Compound	Symmetry	Case	Theory	Remark	Result
NaCoF6	R-3	on the lattice of NaIrF6	r2SCAN+rVV10	-	electronic density of states near the Fermi level (within about 0.2 eV) 0.634 states/eV per atom; spin polarisation of the electronic states near the Fermi level -100 %; largest single-site spin moment (m_max) 1.408 μ_B
Cd2SnGeAs4	I-4	electrons	r2SCAN + SOC	The undoped crystal's own electrons and holes change the coefficient by 10 μV/K or more up to 10¹⁸ per cm³ at 600 K and up to 10¹⁸ at 900 K, and the second set's often at heavier doping and lower temperature too. Those values hang on the gap, and on giving electrons and holes the same relaxation time. r2SCAN usually makes a gap too narrow. HSE06 gives these bands a gap of 0.39 eV	maximum S²σ/τ at 300 K 0.43 ×10¹⁰ W/(m K² s); maximum S²σ/τ at 600 K 1.5 ×10¹⁰ W/(m K² s); maximum S²σ/τ at 900 K 3.5 ×10¹⁰ W/(m K² s)